ZnSnO3 (C2/m) by PET-MAD-S 1.6 (machine-learned potential) -> unit cell volume (20 atoms) 243.9 Å³, volume per atom 12.20 Å³
ordered Ba0.2Ca0.8O (C2/m, no. 12) by PET-OMAD-S (machine-learned potential) -> unit cell volume 300.8 Å³, number of atoms in the cell 20, volume per atom 15.04 Å³
LiBH4 (P63mc) by r2SCAN -> unit cell volume 95.16 Å³, number of formula units Z 2
ZnGeSe2 (P3m1, no. 156) by r²SCAN+rVV10 -> unit cell volume (Z = 1) 92.48 Å³
AgCu3Ru2S6 (C2/m) by PET-OMAD-S (machine-learned potential) -> unit cell volume 445.6 Å³, number of formula units Z 2
2H-ScCuO2 by rigid-ion Morse (force field) -> unit cell volume 101.8 Å³, number of formula units Z 2
AlFe3Co (Cm) by EAM (force field) -> unit cell volume 121.6 Å³, number of formula units Z 2
calcium rhodium gold nitride Ca2RhAuN (P4/mmm, no. 123) by LDA -> unit cell volume (Z = 1) 89.05 Å³
iron bismuth titanium oxide FeBi6Ti4O18 (Fmm2, no. 42) by PBE+U -> unit cell volume (Z = 4) 1612 Å³
LiGaSTe (Aem2) by PBEsol -> unit cell volume 786.3 Å³, number of formula units Z 8
BaB2F8 (C2/m, no. 12) by rev-vdW-DF2 -> unit cell volume (22 atoms) 280.5 Å³, volume per atom 12.75 Å³
monoclinic double perovskite NbYSr2O6 by r2SCAN -> unit cell volume (Z = 2) 281.8 Å³